First-principles data

| Formula | Symmetry | Case | Theory | Remark | Result | observed |
|---|---|---|---|---|---|---|
| tetragonal Al5 Co1 Pt4 | P4/mmm | - | v2-sregTM | - | net spin moment 0.08 μ_B/atom | - |
| rhombohedral Bi2 Ca1 Hf1 | R-3m | - | r2SCAN+rVV10 | - | total DOS at the Fermi energy calculated with SOC 0.23 per eV per atom | - |
| C16H10O2S | P-1 | - | r2SCAN+rVV10 | - | electron band mass 37.00 m₀ | - |
| tetragonal Ga4 La1 Pt3 | P4/mmm | - | r²SCAN | - | bulk modulus B 128 GPa | - |
| tetragonal Cu1 Ge1 In1 Se4 | I-4 | - | DD-r2SCANH with spin-orbit coupling | - | theoretical band-gap energy 1.69 eV | Cu1 Ge1 In1 Se4 (tetragonal): band gap = 1.26 eV |
| Fm-3m NbN(100) on Pm-3m ScAl3(100) | - | - | r2SCAN+rVV10 | - | ideal work of separation 1.77 J m-2; minimum interfacial distance 2.21 Å; contact potential Vc -0.55 eV | - |
| hexagonal Cu1 Ge1 Nd3 S7 | P6_3 | - | r²SCAN | signs depend on the cell's orientation | r33^ion -1.01 pm/V; r13^ion 0.60 pm/V; r51^ion 0.07 pm/V; r41^ion 0.07 pm/V | - |
| Lu3Si5 contact to InAs(110) | - | - | r²SCAN | - | interface energy -0.22 J m-2 | - |
| monoclinic Cl11 Hg5 Tl1 | C2/m | - | r2SCAN+rVV10 | - | hydrostatic pressure coefficient of the energy gap -111 meV/GPa; theoretical hydrostatic deformation potential of the gap (dE_g/dlnV) 2.05 eV; theoretical dE_g^dir/d ln V 1.25 eV; bulk modulus of elasticity 18.4 GPa | - |
| rhombohedral C5 Hf8 N3 | R-3m | - | r²SCAN | metallic, and in good metals electrons carry most of the heat | bulk/shear modulus ratio 1.27; longitudinal speed of sound 6.38 km/s; transverse acoustic velocity 3.95 km/s; average sound speed v_avg 4.36 km/s; characteristic Debye temperature Θ 564 K; theoretical minimum κL 1.5 W m-1 K-1 | - |
| orthorhombic Cu1 K1 S4 Tb2 | Cmcm | - | r²SCAN | - | electron effective mass me* along the a direction 0.31 m₀; effective mass of electrons along the crystallographic b axis 0.95 m₀; effective electron mass in the c direction 2.7 m₀ | - |
| rhombohedral Ag2 Cd3 P10 | R3m | phosphorus-site nitrogen (NP), Wyckoff site 9b, x = 0.18, y = 0.82, z = 0.24, growth conditions minimizing the defect formation energy | r2SCAN with HSE06 band edges | - | ΔHf (EF = E_VBM + Eg/2) 1.63 eV | - |
| PaMo2O8 | Cm | - | r²SCAN | - | net spin moment μS from a spin-orbit calculation 0.99 μB per formula unit | - |
| orthorhombic Al2 Au1 Sc1 | Cmcm | - | r²SCAN | - | reflectance at 450 nm 53 %; reflectance at 550 nm 54 %; reflectance at 633 nm 53 %; reflectance at 650 nm 54 % | - |
| rhombohedral F6 Na3 Tl1 | R-3 | - | r²SCAN | - | energy above the convex hull 13 meV per atom; crystal binding energy relative to isolated atoms 3.66 eV atom⁻¹; crystal density 4.36 g/cm3; formation energy per atom including spin-orbit coupling -2.590 eV atom⁻¹ | - |
| (110) monoclinic Co2 La6 N1 surface | C2/m | 7.5 Å slab | HSE06 | - | theoretical band-gap energy 0.00 eV | - |
| orthorhombic Al5 Sb3 Te3 | Pmm2 | hole carriers | HSE06+SOC | - | thermoelectric power at 300 K and a carrier density of 1e+18 cm⁻³ 496 μV K⁻¹; thermoelectric power at 300 K and a carrier density of 1e+19 cm⁻³ 300 μV K⁻¹; thermoelectric power at 300 K and a carrier density of 1e+20 cm⁻³ 116 μV K⁻¹ | - |
| cubic Al1 Co2 Mn1 | Fm-3m | manganese-site vanadium, substitution level 1/8 | PBEsol | - | cell parameter a 5.635 Å; average bond length at the dopant site (8 nearest neighbors) 2.413 Å; change in cell volume per atom 0.530 % | - |
| rhombohedral Ba1 Br6 Ni1 | R-3m | - | HSE06 | doubtful | theoretical band-gap energy 0.72 eV | - |
| β-GaO(OH) | Pmn21 | electrons | HSE06+SOC | - | (PF/τ)_max (300 K) 2.4 ×10¹⁰ W/(m K² s); (PF/τ)_max (600 K) 6.5 ×10¹⁰ W/(m K² s); (PF/τ)_max (900 K) 12 ×10¹⁰ W/(m K² s) | - |
| palladium | - | - | r²SCAN | - | Curie transition temperature 446 K; mean-field critical temperature 522 K; Weiss constant θ 522 K; magnon bandwidth W 883 meV | Curie-Weiss temperature = -228 K (fcc, from high-temperature Curie-Weiss fit) |
| Bi3Ga5O12 | Ia-3d | N on O's site | r2SCAN with HSE06 band edges | - | N_unpaired (q = +1) 0.00; N_unpaired (q = 0) 1; N_unpaired (q = -1) 0.00 | - |
| monoclinic C1 Nb1 Ti2 | C2/m | - | HSE06 | - | lowest Γ-point phonon frequency excluding acoustic modes (imaginary reported as negative) 53.03 cm^-1 | - |
| triclinic V2O5·H2O | P1 | - | HSE06 | - | theoretical band-gap energy 2.86 eV | - |